First-principles data

NaLiTe [Pnma] by vdW-DF-cx => formation energy from the elements -1.01 eV atom⁻¹
C2H5N11O2 [P-1] by r2SCAN+rVV10 => formation energy from the elements 0.08 eV atom⁻¹
ZnTe1−xSx (x = 0.511) [F-43m], random alloy by r2SCAN+rVV10 => formation energy from the elements -0.71 eV atom⁻¹
Li2PbBr4 [C2/m] by PET-MAD-S 1.6 (machine-learned potential) => formation energy from the elements -1.55 eV atom⁻¹
YPdAu4 [F-43m] by DFT (r2SCAN) => formation energy from the elements -0.51 eV atom⁻¹
HfNi2B2 [I4/mmm] by DFT (r2SCAN) => formation energy from the elements -0.68 eV atom⁻¹
TiSeF8 [P-42_1c] by r2SCAN+rVV10 => formation energy from the elements -2.75 eV atom⁻¹
Cs5H4F [C2/m] by PET-MAD-S 1.6 (machine-learned potential) => formation energy from the elements -0.76 eV atom⁻¹
TiNi2Si2 [I4/mmm] by r2SCAN-L (remark: doubtful: it includes the strain energy of another functional's geometry) => formation energy from the elements -0.57 eV atom⁻¹
K2HoPuO6 [Fm-3m] by DFT (r2SCAN) => formation energy from the elements -2.75 eV atom⁻¹
CuCrTiS4 [P2/m] by DFT (r2SCAN) => formation energy from the elements -1.07 eV atom⁻¹
RbNaMg2Sb2 [P4mm] by DFT-PBEsol => formation energy from the elements -0.52 eV atom⁻¹
Rb2SnH5F [I4mm] by AM05 => formation energy from the elements -0.56 eV atom⁻¹
Ca2MgP2 [Cmc2_1] by DFT (r2SCAN) => formation energy from the elements -1.25 eV atom⁻¹
SrGa2O4 [P21/m] by AM05 => formation energy from the elements -2.32 eV atom⁻¹
Ce3NbO6Cl3 [P6_3/m] by r2SCAN+U => formation energy from the elements -3.36 eV atom⁻¹
epsilon-FeSi [P2_13], on the r2SCAN structure by RPA => formation energy from the elements -0.29 eV atom⁻¹; vs experiment: formation enthalpy = -76.9 kJ/mol (298 K)
Sc5OsZn4 [R-3m] by DFT (r2SCAN) => formation energy from the elements -0.46 eV atom⁻¹
Cs3Fe2GaO6 [P2_1] by DFT (r2SCAN) => formation energy from the elements -1.85 eV atom⁻¹
RuBe16Sn8Ge7As32 [P-4] by DFT (r2SCAN) => formation energy from the elements -0.22 eV atom⁻¹
LiYRhSb [F-43m] by AM05 => formation energy from the elements -0.84 eV atom⁻¹
GeS [R3m] by optB86b-vdW => formation energy from the elements -0.30 eV atom⁻¹; vs experiment: GeS (orthorhombic, Pnma): formation enthalpy = -69 kJ/mol
Pd3Ga [P4/mbm] by DFT (r2SCAN) => formation energy from the elements -0.49 eV atom⁻¹
BaSr2Mg6N6 [P-31m] by PET-OMat-S+D3(BJ) (machine-learned potential) => formation energy from the elements -0.82 eV atom⁻¹